According to PET-OMAD-S (machine-learned potential), ZrCo₆Ge₆ (P6/mmm, no. 191) has a unit cell volume of 165.6 Å³, a number of formula units Z of 1 and a volume per atom of 12.74 Å³.